Calculated properties

r²SCAN predicts that hexagonal Nb₄GeB₂As (space group P-6m2) (remark: metallic, and in good metals electrons carry most of the heat) has a bulk over shear modulus of 1.72, a longitudinal sound speed of 6.72 km/s, a transverse sound speed of 3.85 km/s, a mean sound speed of 4.28 km/s, a Debye temperature of 517 K and a minimum lattice thermal conductivity of 1.3 W/(m K).
HSE06 predicts that C21H13N3O2 (space group P-1) has a calculated least direct gap of 2.74 eV and a calculated band gap with spin-orbit coupling of 2.68 eV.
r²SCAN predicts that monoclinic Na₂BaSi₂O₆ (space group P2₁) has a largest shear thickness coupling k2 of 1.7 %, a largest clamped film e31f of 0.23 C/m² and a largest harvesting figure of 0.7 GPa.
r²SCAN gives interstitial silver in tetragonal Ru₂Ge₃ (space group P-4c2) a volume that one added Ag atom takes up of 13.7 Å³ and a change of the cell's net moment with one Ag atom added of 0.00 μB.
r²SCAN predicts that monoclinic CaZnGe₂O₆ (space group C2/c) has a field gradient Vzz (Ca) of 2.61 ×10²¹ V/m², a field gradient's asymmetry (Ca) of 0.44, a quadrupole coupling size (Ca) of 2.58 MHz, a highest NQR line (Ca) of 0.541 MHz, a field gradient Vzz (Zn) of -9.05 ×10²¹ V/m² and a field gradient's asymmetry (Zn) of 0.09.
r2SCAN with HSE06 band edges gives a praseodymium-on-platinum substitution in tetragonal PtS (space group P4₂/mmc) (remark: further charges may be stable; 4f levels left out) a transition level above valence band (+1/0) of 1.63 eV and a transition level below conduction band (+1/0) of 0.02 eV.
HSE06 predicts that triclinic RbSCl₃ (space group P-1) has a calculated least direct gap of 3.49 eV and a calculated band gap with spin-orbit coupling of 3.40 eV.
r²SCAN predicts that orthorhombic Sr₃ZnAl₄O₁₀ (space group Pca2₁) has an energy above hull of 0.0 meV/atom, a cohesive energy of 5.87 eV/atom and a density of 3.98 g/cm³.